crystal	symmetry	system	method	lattice thermal conductivity [W/(m K)]	isotopically pure lattice thermal conductivity [W/(m K)]	lattice thermal conductivity in 100 nm grains [W/(m K)]	lattice thermal diffusivity [mm²/s]	isochoric heat capacity [MJ/(m³ K)]	heat capacity weighted anharmonic linewidth percent of frequency
BaCr$_{4}$S$_{7}$	P2$_{1}$/c	at T = 600 K	r2SCAN	0.87	0.88	0.82	0.42	2.09	5.7
Ba$_{2}$AlSbO$_{6}$	Fm$\bar{3}$m	at T = 300 K	r2SCAN	9.4	9.4	5.7	3.6	2.61	2.0